DFT results

Compound; Symmetry; experiment; Functional; Result
rubidium lanthanum cerium sulfide (Rb3La2CeS6); C2/m; -; r²SCAN+rVV10; "convex hull distance ΔE_hull 0.0 meV per atom; cohesive energy per atom 4.98 eV/atom; ρ_calc 3.98 g cm⁻³"
lithium molybdenum oxide (LiMoO2); C2/m; -; r²SCAN+U; "convex hull distance ΔE_hull 0.0 meV per atom; ρ_calc 5.53 g cm⁻³"
barium protactinium osmium oxide (Ba2PaOsO8); P-1; -; r²SCAN; "convex hull distance ΔE_hull 79 meV per atom; cohesive energy per atom 6.06 eV/atom; ρ_calc 6.11 g cm⁻³; formation energy with SOC -2.626 eV/atom"
Al2O3; C2/c; Al2O3 (phase not stated): cohesive energy 3076 kJ/mol (298 K, standard enthalpy of atomisation), density 3.95 g/cm³ (fibre); r²SCAN; "convex hull distance ΔE_hull 21 meV per atom; cohesive energy per atom 6.43 eV/atom; ρ_calc 3.66 g cm⁻³"